DFT results

Within r²SCAN+D3(BJ), rock salt mercury(II) sulfide (remark: doubtful) is found to have an energy relative to the P3221 structure of 148.6 meV/atom.